Calculated properties

Calculations on trigonal AgBa₃Te₂O₉ in P3̄m1 with DFT (r2SCAN) yield a bare conduction-electron plasma energy E_p of 2.63 eV, a smallest eigenvalue of the unscreened plasma frequency tensor of 1.61 eV, a lowest plasmon energy ħω_pl of 1.32 eV, an interband threshold energy E_ib of 2.02 eV, a transparency bandwidth above the plasmon resonance of 0.70 eV and a solar energy absorption of an opaque layer of 75 %.

Calculations on monoclinic barium yttrium iron oxide Ba₂YFeO₅ in P2₁/c with r²SCAN+U yield a formation energy from the elements of -2.95 eV per atom.

Calculations on TaMoPt2 in P4/mmm with DFT (r2SCAN) yield a volume per atom of 15.6 A^3/atom.

Calculations on hexagonal rubidium neptunium sulfide RbNpS₂ in P6₃/mmc with r²SCAN+rVV10 yield a size of the S NMR quadrupolar coupling C_Q of 0.300 MHz and a highest nuclear quadrupole resonance frequency of sulfur of 0.151 MHz.

With DFT (r2SCAN), we obtain for tetragonal V-Cr-Cu compound VCr₂Cu in P4mm a crystallographic density D_x of 7.09 g/cm3, an energy relative to competing phases of 63 meV/atom, a cohesive energy of 3.82 eV per atom and a D(E_F) of 0.49 per eV per atom.

Calculations on monoclinic CuTlPO₄ in C2/c with DFT (r2SCAN) yield a m*_DOS (electrons) of 16 m_e, a conduction-band effective DOS at 300 K of 1.6e+21 cm^-3, a spacing of the two lowest conduction bands in the spin channel of the CBM of 0.00 eV, a hole effective mass of 3.9 m_e, a valence-band density-of-states effective mass of 7.3 m_e and an effective density of states in the valence band at 300 K of 5e+20 cm^-3.

With DFT (r2SCAN), we obtain for ZnV₂C MAX phase a spectral position of the reflectivity minimum of 460 nm and a dip reflectivity R_dip of 47 %.

Calculations on interstitial O in MgZnS2 in P-4m2 with r²SCAN, against HSE06's band edges yield a defect donor level below the conduction band edge of 3.24 eV, an acceptor level position above E_v of 2.50 eV and a depth ΔE of the deepest defect level from the closer of E_c and E_v of 1.31 eV.

Calculations on tetragonal SnInCd₂Pd₂Li₂ in P4̄m2 with DFT (r2SCAN) yield a spectral position of the reflectivity minimum of 580 nm and a dip reflectivity R_dip of 44 %.

Calculations on P4₂/mnm GeO₂(100) on I4̄2d SiO₂(110) with r²SCAN+rVV10 with HSE06 band edges yield a barrier height for holes going from GeO₂ to SiO₂ of 0.480 eV and a barrier height for electrons going from SiO₂ to GeO₂ of -3.60 eV.

With r²SCAN0, we obtain for monoclinic Hg₂ZnS₂Se in C2 (remark: doubtful: it relaxed to a cell whose proportions differ from the given one's by over 8%) a computed band-gap energy of 2.95 eV.

With DFT (r2SCAN), we obtain for cubic quadruple perovskite Mn₇LaO₁₂(1 0 0) surface (outermost layer half a plane of O, subsurface LaMn₃O₄) an electron work function of 3.90 eV.

With hybrid DFT (HSE06), we obtain for monoclinic thallium vanadium bromide TlV₂Br₆ in C2/m a largest sphere-integrated V moment magnitude of 2.52 μB.

Calculations on P-4m2 Si3Ge(210) [diamond structure (310)] on P-3m1 CaMg2As2(10-11) with r²SCAN+rVV10 yield a separation work of 0.936 J/m2, a minimum interfacial distance of 2.46 angstrom and an interface dipole Δ of 1.54 eV.

With r²SCAN+rVV10, we obtain for monoclinic bismuth antimonide BiSb₂ in C2/m a Bi-6s N(E_F) per eV per Bi atom of 0.001, a Bi-6p N(E_F) per eV per Bi atom of 0.011, a Sb-5s N(E_F) per eV per Sb atom of 0.003 and a Sb-5p N(E_F) per eV per Sb atom of 0.014.

With DFT (r2SCAN), we obtain for La2AgCuO2Se2 in P-4m2 an energy above hull (E_hull) of 29 meV/atom, a cohesive energy of 5.36 eV per atom and a crystallographic density D_x of 6.92 g/cm3.

Calculations on cubic Mn-Cu compound MnCu₃ in Pm3̄m with Meep, on r²SCAN yield a wire-grid extinction ratio (ER) at λ = 365 nm of 25.1 dB and a TM transmittance of the wire-grid polarizer at 365 nm of 70 %.

With r²SCAN+rVV10 shifted to the HSE06 gap, we obtain for monoclinic NH₄PO₂N₂H₄ in P2₁/c a zero-frequency electronic refractive index of 1.55, a high-frequency dielectric constant ε_∞ of 2.40, a real part of the complex refractive index at 589 nm of 1.56, a zero-frequency electronic birefringence Δn(0) of 0.027, a refractive-index anisotropy at 589 nm of 0.027 and an Abbe's number of 72.

Calculations on the Ga₀.₈Si₀.₂O₁.₃₇N₀.₁₅/GaN interface with r²SCAN with hybrid band edges (remark: a learned potential made the glass; this method failed a lab check: barrier for electrons) yield a ΔE_c (barrier for electrons) of 1.248 eV.

With DFT (r2SCAN), we obtain for tetragonal La-In compound La₂In₃ in P4/mbm a bare conduction-electron plasma energy E_p of 2.74 eV, a lowest plasmon energy ħω_pl of 11.54 eV, a −Re(ε)/Im(ε) at a wavelength of 633 nm of 0.19, a solar energy absorption of an opaque layer of 42 %, a visible light transmittance of a 10 nm film of 24 % and a width of the photon-energy range with hyperbolic dispersion of 0.00 eV.

With r²SCAN with HSE06 band edges, we obtain for Inᵢ in orthorhombic bismuth indium oxide BiInO₃ in Pna2₁ (remark: further charges may be stable) a (+3/+1) CTL above the VBM of 2.60 eV and a (+3/+1) CTL below the CBM of 1.58 eV.

With r²SCAN+U, we obtain for Lu9Cr3Sb4O28 in P2 (remark: the magnetic order is undecided) a net magnetic moment μ of 0.20 μB/atom.

Calculations on tetragonal Mn-Pd-Pt compound MnPd₁₂Pt₃ in P4/mmm with DFT (r2SCAN) yield a number of 3d electrons per manganese atom in filled states of 5.4, a manganese 3d band centre (filled states only, Fermi level at zero) of -2.79 eV, a number of 4d electrons per palladium atom in filled states of 9.3, a palladium 4d band centre (filled states only, Fermi level at zero) of -2.67 eV, a number of 5d electrons per platinum atom in filled states of 9.0 and a platinum 5d band centre (filled states only, Fermi level at zero) of -2.93 eV.

Calculations on orthorhombic Hf-Zr-Co-Ni compound HfZrCoNi(1 1 0) surface in Amm2 (7.6 Å thick film) with vdW-DF2 yield an electron work function of 3.70 eV.

Calculations on trigonal ZnCd₃S₂Te₂ in P3m1 with optB88-vdW+U yield a volume per atom of 28.9 A^3/atom.

Calculations on ZnGa2GeO6 in P-3m1 with MACE-MPA-0+D3(BJ) (machine-learned potential) yield a formation energy from the elements of -1.77 eV per atom.

Calculations on MgFeGe2O6 in C2/c with r²SCAN+U yield a computed band-gap energy of 1.30 eV.

With DFT (r2SCAN), we obtain for Hf2AgC in Cmcm a colour parameter L* of 77, a CIELAB a* (+ red, − green) of -2, a b* coordinate in CIELAB colour space of 10 and a C* of 11.

With DFT (r2SCAN), we obtain for orthorhombic Ru-Pt compound RuPt₃ in Pmmm a N(E) within ~0.2 eV of E_F of 1.265 states/eV per atom, an average v_F of 3.504 10⁵ m/s, an intraband plasma frequency ω_p (isotropic average) of 6.404 eV and a mean ρ_0 × λ over crystal directions of 5.693 10⁻¹⁶ Ω m².

With r²SCAN+rVV10, we obtain for P6₃/mmc Ti(0001)/Fm3̄m LaH₂(111) a separation work of 2.33 J/m2, a minimum interfacial distance of 1.99 angstrom and a work function of Ti minus that of LaH₂ of 2.10 eV.

With hybrid DFT (HSE06), we obtain for rhombohedral sodium lanthanum indium iodide NaLaIn₂I₆ in R3 (-1.5% [0001] uniaxial strain) a computed band-gap energy of 3.45 eV.

Calculations on cubic niobium zinc nitride Nb₃Zn₃N in Fd3̄m with DFT (r2SCAN) yield a bare plasma frequency ω_pl of 2.16 eV, a root-mean-square Fermi velocity of 1.95 ×10⁵ m/s and a λ × ρ_0 of 22.7 ×10⁻¹⁶ Ω m².